Simulation summary

rhombohedral CaNi(CO₃)₂ in #148, T = 600 K by r2SCAN+U → frequency below which phonons contribute 50% of κL 79 cm^-1, frequency below which phonons contribute 90% of κL 211 cm^-1
trigonal HfSn₂S₄Se₂ in #164 by BEEF-vdW → frequency of the lowest Γ-point optical mode (negative values denote imaginary frequencies) 14.23 cm^-1